formula & symmetry & functional & remark & result \\
\hline
tetragonal Mn$_2$Ni$_4$SiGe & P4/mmm & DFT-r2SCAN & doubtful & cell volume (8 atoms) 93.74 Å³; volume per atom 11.72 Å³ \\
tetragonal RbCa$_4$P$_2$As & P4/mmm & DFT-r2SCAN & - & cell volume V 274.7 Å³; number of atoms in the cell 8; volume per atom 34.34 Å³ \\
monoclinic AlGa$_5$P$_6$ & Cm & SevenNet-l3i5 (machine-learned potential) & - & unit-cell volume (Z = 2) 499.8 Å³ \\
monoclinic LaScW$_2$C$_3$ & Cm & DFT-r2SCAN & - & cell volume (Z = 2) 209.6 Å³ \\
marcasite-type RuAs$_2$ & Pnnm & DFT-PBE & - & cell volume (6 atoms) 103.0 Å³ \\
Rb2CoCl6 & Fm-3m & r2SCAN+U & - & unit-cell volume 941.8 Å³; number of formula units Z 4; volume per atom 26.16 Å³ \\
Ca3Pd6PtB2 & R-3m & DFT-r2SCAN & - & unit cell volume (hexagonal axes, 36 atoms) 594.0 Å³; volume per atom 16.50 Å³ \\
orthorhombic InGaTe$_2$ & I222 & r2SCAN+SOC & - & conventional cell volume 497.1 Å³; number of atoms in the cell 16 \\
CoNiAgCu & Pmm2 & DFT (LDA) & - & volume of the unit cell (4 atoms) 47.36 Å³ \\
LaFe3Sn2 & P6/mmm & DFT-PBE & - & conventional cell volume (Z = 1) 117.0 Å³ \\
orthorhombic ZnSiN$_2$ & Pna2$_1$ & PET-OMAD-S (machine-learned potential) & - & cell volume V (Z = 4) 164.4 Å³ \\
dolomite CaMgC2O6 & R-3 & LDA+U & - & cell volume V (hexagonal axes) 305.7 Å³; number of atoms in the cell 30 \\
Al2GaInP4 & P-42m & DFT-PBEsol & - & conventional cell volume 173.2 Å³; number of formula units Z 1 \\
tetragonal Ti$_4$Ru$_5$Al & P4/mmm & DFT-r2SCAN & - & volume of the unit cell (10 atoms) 142.4 Å³ \\
rhombohedral CoTa$_2$S$_6$ & R-3m & r2SCAN+rVV10 & - & volume of the conventional unit cell (hexagonal axes) 499.8 Å³; number of formula units Z 3; volume per atom 18.51 Å³ \\
tetragonal Ba$_2$AgSbO$_6$ & I4/m & DFT-PBEsol & - & unit cell volume 287.9 Å³; number of formula units Z 2 \\
tetragonal MgW$_4$Ir$_5$ & P4/mmm & PET-OMAD-S (machine-learned potential) & - & unit cell volume 147.9 Å³; number of formula units Z 1; volume per atom 14.79 Å³ \\
HfTiGe2O8 & P-1 & DFT-PBEsol & - & volume of the conventional unit cell 124.4 Å³; number of atoms in the cell 12; volume per atom 10.37 Å³ \\
trigonal Zn$_4$S$_2$SeTe & P3m1 & SevenNet-0+D3(BJ) (machine-learned potential) & - & unit cell volume 358.8 Å³; number of formula units Z 2; volume per atom 22.42 Å³ \\
orthorhombic Na$_2$MnBr$_2$Cl$_2$ & Pmm2 & DFT-HSE06 & - & unit cell volume 380.5 Å³; number of atoms in the cell 14; volume per atom 27.18 Å³ \\
rhombohedral PbBi$_2$Se$_4$ & R-3m & r2SCAN+rVV10 & - & cell volume V (hexagonal axes) 608.8 Å³; number of formula units Z 3; volume per atom 28.99 Å³ \\
orthorhombic GaAlAsSb & Pmm2 & DFT (LDA) & - & conventional cell volume 100.4 Å³; number of formula units Z 1 \\
tetragonal Pd$_2$PtSn & P4/mmm & vdW-DF3-opt2 & - & volume of the conventional unit cell (Z = 1) 64.72 Å³ \\
tetragonal LaPtGaN & P4/nmm & DFT (LDA) & - & cell volume 135.3 Å³; number of formula units Z 2 \\